Simulation summary

Within SevenNet-l3i5 (machine-learned potential), Ga$_2$InLuO$_6$ (No. 164) is found to have a cell volume V of 120.6 Å³, a number of formula units Z of 1 and a volume per atom of 12.06 Å³.

Mo$_2$Si (No. 140) was studied in r2SCAN-L, where its cell volume (12 atoms) equals 174.4 Å³.

Within DFT-PBE, N$_3$OTi$_4$ (No. 221) is found to have a cell volume (Z = 1) of 77.04 Å³.

Within vdW-DF3-opt2, HfNi$_2$Si$_3$ (No. 115) is found to have a cell volume V of 89.08 Å³, a number of formula units Z of 1 and a volume per atom of 14.85 Å³.

Within MACE-MPA-0 (machine-learned potential), TiVCr2N4 (Pmmm) is found to have a unit cell volume of 68.48 Å³ and a number of atoms in the cell of 8.

gamma-CuI (F-43m) was studied in DFT-r2SCAN, where its unit cell volume equals 218.5 Å³ and its number of formula units Z equals 4.

Ag$_3$AlGa$_2$O$_6$ (No. 12) was studied in DFT (LDA), where its conventional cell volume equals 269.8 Å³ and its number of atoms in the cell equals 24.

Within PET-MAD-S 1.6 (machine-learned potential), TiTa2Mo5 (I4/mmm) is found to have a cell volume V (Z = 2) of 260.8 Å³ and a volume per atom of 16.30 Å³.

Mo$_3$Se$_8$Zr (No. 166) was studied in r2SCAN+rVV10, where its volume of the unit cell (hexagonal axes) equals 783.7 Å³ and its number of atoms in the cell equals 36.

SSeSn$_2$ (No. 12) was studied in DFT-r2SCAN, where its unit cell volume equals 413.7 Å³ and its number of formula units Z equals 4.

Pt$_2$Sr$_3$Zn (No. 62) was studied in DFT-r2SCAN, where its unit cell volume (24 atoms) equals 668.4 Å³.

cubic BaO$_3$Sn (No. 221) was studied in DFT-PBE, where its unit-cell volume equals 72.97 Å³ and its number of formula units Z equals 1.

Cs$_2$F$_{12}$Pd$_3$Zr (No. 166) was studied in DFT-r2SCAN, where its unit cell volume (hexagonal axes, 54 atoms) equals 1023 Å³ and its volume per atom equals 18.94 Å³.

Within MACE-MPA-0 (machine-learned potential), V (No. 229) is found to have a cell volume V (2 atoms) of 26.45 Å³.

CoNbPb$_8$Pd$_8$Zr$_7$ (No. 160) was studied in DFT-r2SCAN, where its unit cell volume (hexagonal axes) equals 1607 Å³ and its number of formula units Z equals 3.

KScZr2O6 (Amm2) was studied in SevenNet-0+D3(BJ) (machine-learned potential), where its unit-cell volume equals 286.7 Å³ and its number of atoms in the cell equals 20.

Within DFT-HSE06, Hg$_2$P$_4$SiSn (No. 82) is found to have a unit cell volume of 370.6 Å³ and a number of atoms in the cell of 16.

Li (No. 194) was studied in DFT (LDA), where its unit cell volume (2 atoms) equals 38.24 Å³.

Within SevenNet-0 (machine-learned potential), C$_5$Ge$_2$Si$_5$ (No. 8) is found to have a volume of the conventional unit cell (24 atoms) of 347.5 Å³.

BaIrSbF (P4/mmm) was studied in DFT-r2SCAN, where its volume of the conventional unit cell equals 364.2 Å³, its number of atoms in the cell equals 16 and its volume per atom equals 22.76 Å³.

Na$_2$O$_4$W (No. 227) was studied in PET-OMat-S (machine-learned potential), where its unit-cell volume (56 atoms) equals 798.2 Å³.

Within DFT-r2SCAN, Y2MgIr4Si3 (P-4m2) is found to have a unit cell volume of 170.6 Å³ and a number of formula units Z of 1.

Within DFT-r2SCAN, Pt$_3$Tm (No. 221) is found to have a unit cell volume of 66.72 Å³ and a number of formula units Z of 1.

CdSnSrZn$_2$ (No. 44) was studied in DFT-HSE06, where its conventional cell volume (10 atoms) equals 240.1 Å³.